According to DFT-r2SCAN, Ga3AsSb2 (P3m1) has a volume of the conventional unit cell of 161.0 Å³, a number of formula units Z of 1 and a volume per atom of 26.83 Å³.